DFT results

[r2SCAN+rVV10] K3Ta(O2)4 (I-42m): contribution of {001} to the surface area of the equilibrium crystal shape (ECS) = 7.9 %
[r2SCAN+rVV10] Mo3Se2S4 (P3m1) (remark: without LO-TO splitting): ω_max(Γ) = 466 cm^-1
[PBEsol] Sr2ScWS3O3 (Cm): lowest optical phonon frequency at Γ (imaginary shown as negative) = 28.48 cm^-1
[r2SCAN] Ba3Ag4Sn4 (Immm), (101) surface plane: γ_surf = 0.68 J m-2
[r2SCAN with HSE06 band edges] Ag2InAlO4 (P-3m1), vacancy on the In sublattice (V(In)), host decomposition products as atomic reservoirs (remark: further charges may be stable): midgap formation energy = 3.88 eV
[PET-OMAD-S (machine-learned potential)] CdPb3S2Se2 (Pmm2), at the lattice parameters of MgPb3S2Se2: lowest optical phonon frequency at Γ (imaginary shown as negative) = 29.68 cm^-1
[HSE06] Cs2GeCl5F (I4mm): calculated Eg (direct) = 3.86 eV, calculated energy gap including spin-orbit interaction = 3.86 eV
[r2SCAN] Ta4NiB (P4/mcc): electronic density of states at the Fermi level N(EF) = 0.45 per eV per atom
[PBEsol+DMFT] MoRuCo (P63/mmc): calculated E_gap = 0.00 eV
[r2SCAN] Zn2InRuO6 (R3): calculated E_gap = 1.09 eV
[r2SCAN+rVV10] Im-3m Nb(110) grown on C2/c Ta2O5(100), coincidence cell 2 (remark: this method failed a lab check: work of separation): ideal work of separation (W_sep) = 2.22 J m-2
[r2SCAN] Mg4ZrTa3N8 (R-3m): average volume per atom = 10.6 Å³ per atom
[r2SCAN+SOC] CsCl-type InLa (Pm-3m), at the lattice parameters of MgLa: density of states within about 0.2 eV of the Fermi energy = 0.471 states/eV per atom, ⟨vF⟩ = 4.116 10⁵ m/s
[r2SCAN] copper(I) phosphate (I-42m): onset of interband transitions = 0.30 eV, αs (opaque sample) = 87 %, visible light transmittance of a 10 nm film = 86 %, energy width ΔE of the hyperbolic window = 0.00 eV, average imaginary part of the interband relative permittivity (800–2500 nm) = 1.4
[r2SCAN] Nb2CrFe (P4/mmm): local magnetic moment on Nb = -0.40 μ_B, local magnetic moment on Cr = 0.78 μ_B, local magnetic moment on Fe = 1.81 μ_B
[HSE06] Li3GaN2 (Ia-3): clamped-ion dielectric permittivity ε(∞) = 4.58, index of refraction (n) = 2.14, linear birefringence = 0.000, below-gap reflectance = 0.132, optical polarizability = 7.09 Å³ per formula unit
[r2SCAN] CaNb2Rh3 (P4/mmm): E_f = -0.38 eV atom⁻¹
[r2SCAN] MgGaAl (Pnma), (001) surface: γ_surf = 0.86 J m-2
[r2SCAN] PdP2 (C2/c): shear modulus = 65.6 GPa, modulus of elasticity = 167 GPa, Poisson coefficient = 0.27, ρ = 5.52 g/cm3, K = 107 GPa, AU = 2.2 [experiment: density 5.631 g/cm³ (monoclinic, single crystal, X-ray density, single-crystal X-ray diffraction)]
[HSE06] ferberite (FeWO4) (P2/c): net magnetization = 0.67 Bohr magnetons per atom
[r2SCAN+rVV10 shifted to the HSE06 gap] KCeCuTe3 (Cmcm): long-wavelength refractive index = 2.95, clamped-ion dielectric permittivity ε(∞) = 8.69, refractive index n (λ = 589 nm) = 3.39, Δn(λ → ∞) = 0.507, birefringence Δn at 589 nm = 0.762, direct-transition absorption onset at α = 1 × 10⁴ cm⁻¹ = 1.52 eV
[r2SCAN+rVV10] Zr2Te4O11Cl2 (P-1): elastic tensor component C11 = 115 GPa, elastic tensor component C12 = 24.7 GPa, elastic tensor component C13 = 32.5 GPa, elastic tensor component C22 = 41.5 GPa, elastic tensor component C23 = 20.6 GPa, elastic tensor component C33 = 121 GPa
[r2SCAN+rVV10 with HSE06 band edges] Fd-3m Lu2Sn2O7(110) on a Pnma GdGaO3(100) substrate (remark: 4f levels left out): Ev(Lu2Sn2O7) - Ev(GdGaO3) = 0.37 eV, Ec(Lu2Sn2O7) - Ec(GdGaO3) = -1.00 eV
[r2SCAN] Ca2Mg (I4/mmm): ε1 at 633 nm = -9.3, imaginary part of the dielectric function at 633 nm = 4.4